Simulation summary

HgTeS3 (P21/c)
functional: r²SCAN
remark: the crystal is unstable
energy released on O₂ uptake: 3.64 eV per molecule